Calculated properties

## MgMn3TiO8 [P1]
r2SCAN+U results
magnetization M: 0.00 Bohr magnetons per atom

## IrRhTi2As2 [Pm], Si replacing As, crystallographic site 1b, atomic coordinates (0.62, 0.5, 0.38)
r2SCAN with HSE06 band edges results
acceptor ionization energy (0/−1): 0.02 eV
(0/−1) acceptor level below the conduction band: 1.71 eV

## GaZn3Nd4 [R-3m]
r2SCAN, harmonic results
ω_max (r2SCAN): 154 cm^-1
minimum r2SCAN phonon frequency at cell-doubling zone-boundary points (negative if imaginary): 22 cm^-1
ratio of the frequencies just above and just below the lowest phonon gap in r2SCAN (1 for a gapless spectrum): 1
single-axis r.m.s. atomic displacement √⟨u²⟩ of Zn at T = 0 K (r2SCAN meta-GGA): 0.0564 Å
Zn phonon band center from r2SCAN: 94 cm^-1
mean force constant of Zn (r2SCAN): 37 N/m

## Ir3Co2 [R-3m]
r²SCAN results
orbital-resolved DOS at EF for Co 3d (eV⁻¹ per Co atom): 1.13
orbital-resolved DOS at EF for Ir 5d (eV⁻¹ per Ir atom): 0.77

## K2Cu3As4O12 [C2/m]
r²SCAN results
average electron effective mass: 7.00 m_0

## corundum-type Ti2O3
PBE+D3 results
spin contribution to the Ti magnetic moment: 0.00 μB

## ordered Mg0.5Cd0.5Te [I-42d], holes in the valence band
r2SCAN with spin–orbit coupling results
maximum PF/τ at 300 K: 7.1 ×10¹⁰ W/(m K² s)
maximum PF/τ at 600 K: 21 ×10¹⁰ W/(m K² s)
maximum PF/τ at 900 K: 37 ×10¹⁰ W/(m K² s)

## NbBiSr2O6 [Pn-3]
r²SCAN results
conduction-band density-of-states effective mass: 2.3 m_0
electron effective density of states (Nc) at 300 K: 8.8e+19 per cm³
energy separation between the two lowest conduction bands: 0.00 eV
hole effective mass: 0.61 m_0
mh* (DOS): 0.66 m_0
hole effective density of states (Nv) at 300 K: 1.3e+19 per cm³

## Ag2GeTe3 [Cmc21]
r2SCAN with spin–orbit coupling results
remark: The undoped crystal's own electrons and holes change the coefficient by 10 μV/K or more up to 10¹⁸ per cm³ at 300 K, up to 10¹⁹ at 600 K and up to 10²⁰ at 900 K, and the second set's often at heavier doping and lower temperature too. Those values, of which some even have their sign reversed, hang on the gap, and on giving electrons and holes the same relaxation time. r2SCAN usually makes a gap too narrow. HSE06 gives these bands a gap of 0.44 eV
c-axis Seebeck coefficient αc (undoped, T = 300 K): -133 uV/K
c-axis Seebeck coefficient αc (undoped, T = 600 K): -11 uV/K
c-axis Seebeck coefficient αc (undoped, T = 900 K): 47 uV/K

## Cs3As2Cl9 [P-3m1], for T = 300 K
r2SCAN+rVV10 results
50% thermal conductivity accumulation frequency at 100 nm grain size: 32 cm^-1
90% thermal conductivity accumulation frequency at 100 nm grain size: 185 cm^-1

## BiRuV [P4/nmm]
r2SCAN+rVV10 results
orbital-resolved DOS at EF for V 3d (eV⁻¹ per V atom): 0.68
orbital-resolved DOS at EF for Ru 4d (eV⁻¹ per Ru atom): 0.64
orbital-resolved DOS at EF for Bi 6s (eV⁻¹ per Bi atom): 0.054
orbital-resolved DOS at EF for Bi 6p (eV⁻¹ per Bi atom): 0.29

## ordered Hf0.5Zr0.5O2 [P21], native O interstitial
HSE06 results
(+2/0) transition level above the valence band: 0.94 eV
(+2/0) transition level below the conduction band: 4.79 eV
(0/−2) transition level above the valence band: 2.34 eV
(0/−2) transition level below the conduction band: 3.40 eV

## Cd4HgS4Te [Imm2], (100) surface, 6.4 Å film
vdW-DF-cx results
surface electron affinity χ: 3.96 eV

## TiHf3CN2 [I4mm]
PBEsol results
volume: 12.7 Å^3/atom

## G-phase Al16Ni7Zr6
r²SCAN results
ε″ (interband, 3 eV): 13
ε″ (interband, 5 eV): 13

## Mg6GeO8 [Fm-3m], O vacancy, site 24e at 0.23 0 0
r2SCAN with HSE06 band edges results
remark: further charges may be stable
full width at half maximum of the emission band at 300 K for electron capture at charge +2: 0.75 eV

## CH4O2N2 [P212121]
r²SCAN results
non-SOC r2SCAN band gap: 6.01 eV

## C10H10AgF6N4PS [P21212]
HSE06 results
computed min. direct gap: 4.04 eV
computed SOC-corrected band gap: 3.98 eV

## SiO2/Si(001) interface with Sb substituted for Si, modeled with a dimer, sheet concentration of 1.69×10¹⁴ atoms/cm²
HSE06 results
remark: a nearly equal site gives another shift; includes band bending; an idealized interface; this method failed its lab check
dopant-induced potential step at the SiO2/Si interface (positive when SiO2 bands rise relative to Si): -0.62 eV

## SrMnGe2O6 [C2/c], at 300 K
r2SCAN+U results
cubic anharmonic force as a percentage of the harmonic force at classical thermal displacements: 16
4ph percentage of the scattering rate of heat-carrying modes: 5
percentage contribution of tunneling to thermal conductivity: 9

## NASICON-type Na3Fe2P3O12 [C2/c]
r2SCAN+U results
elastic constant C11: 205 GPa
elastic constant C12: 78.0 GPa
elastic constant C13: 62.3 GPa
elastic constant C22: 218 GPa
elastic constant C23: 72.8 GPa
elastic constant C33: 139 GPa

## CrSrF5 [P212121]
r2SCAN+U results
formation enthalpy: -3.58 eV atom⁻¹

## MnMg2F6 [P42/mnm]
r2SCAN+U results
hole effective density of states (Nv) at 300 K: 1.3e+21 per cm³
E(VB) − E(VB−1) in the spin channel of the valence-band maximum: 0.00 eV
E_VBM − E_VBM(opposite spin): 2.87 eV

## TiVSn2O8 [Immm]
rVV10+U results
magnetization M: 0.08 Bohr magnetons per atom

## InMg2Sr [Cmcm]
r²SCAN results
ωp: 3.52 eV
√⟨v_F²⟩: 4.90 ×10⁵ m/s
product of resistivity and mean free path: 20.9 ×10⁻¹⁶ Ω m²
minimum unscreened plasma frequency: 3.02 eV
Drude plasma energy (maximum over directions): 3.94 eV
product of resistivity and electron mean free path along the most favourable axis: 16.5 ×10⁻¹⁶ Ω m²

## Hf33.33O66.67 glass (at.%), Mg replacing Hf, site-averaged
r²SCAN results
remark: the same calculation in HSE06 failed its lab check; a learned potential made the glass
acceptor ionization energy (0/−1): 1.35 eV
(−1/−2) double acceptor level above the valence band: 0.67 eV
(0/−2) transition level above the valence band: 1.01 eV

## AlSc3Te6 [Cmc21]
r2SCAN+rVV10 results
conduction-band density-of-states effective mass: 1.6 m_0
electron effective density of states (Nc) at 300 K: 5.3e+19 per cm³
energy separation between the two lowest conduction bands: 0.01 eV
hole effective mass: 0.54 m_0
mh* (DOS): 0.90 m_0
hole effective density of states (Nv) at 300 K: 2.1e+19 per cm³

## Zn0.25Mg0.75S0.75Se0.25–germanium heterointerface, strained to GaAs (110)
HSE06 with spin–orbit coupling results
remark: this method failed a lab check: barrier for electrons
conduction band discontinuity ΔEc (positive if higher in Ge): -0.307 eV

## Ga3La2Si [P-6m2]
r²SCAN results
CIE L*: 76
a*: 1
b*: 2
C*ab: 2

## Pt4NiV [Cmmm]
r²SCAN results
N(EF): 0.90 per eV per atom

## MgCs2Br4 [I4/mmm]
LDA results
Debye characteristic temperature from elastic data: 144.2 K

## A15 IrNb3, (1 1 0) slab, half a layer of Nb termination above Nb and Ir
r²SCAN results
surface energy per unit area: 2.92 J/m^2